Calculated properties

Calculations on the (10-10) facet of Ca6NiAs2 in P-62m (6.8 Å film) with PBEsol+DMFT yield a coefficient of the T-linear term in the electronic heat capacity of 14.850 mJ/(mol K²). Calculations on Hf5ZrCo4 in P4/mmm with PBEsol+DMFT yield a coefficient of the T-linear term in the electronic heat capacity of 49.19 mJ/(mol K²). With PBEsol+DMFT, we obtain for Ru3Ni5 in Cmmm a coefficient of the T-linear term in the electronic heat capacity of 45.096 mJ/(mol K²). With PBEsol+DMFT, we obtain for Pb2TiNbO6 in P4/mmm a coefficient of the T-linear term in the electronic heat capacity of 7.90 mJ/(mol K²). With PBEsol+DMFT, we obtain for W4CoAl3 in Cm (on the lattice of Ti4CoAl3) a coefficient of the T-linear term in the electronic heat capacity of 18.432 mJ/(mol K²). With PBEsol+DMFT, we obtain for the (110) facet of V5RhPt4 in P4/mmm (3.8 Å film) a coefficient of the T-linear term in the electronic heat capacity of 51.72 mJ/(mol K²). With PBEsol+DMFT, we obtain for Ta5VCo10 in Immm (-1.5% biaxial strain in the (001) plane) a coefficient of the T-linear term in the electronic heat capacity of 61.76 mJ/(mol K²). Calculations on Nb3In in Pm-3n with PBEsol+DMFT yield a coefficient of the T-linear term in the electronic heat capacity of 19.708 mJ/(mol K²).